Calculations on KGdGeS4 (space group P21, #4) (at 300 K) with r²SCAN+rVV10 yield a phonon frequency below which 50% of the heat is carried for a grain size of 100 nm of 39 cm-1 and a phonon frequency below which 90% of the heat is carried for a grain size of 100 nm of 128 cm-1.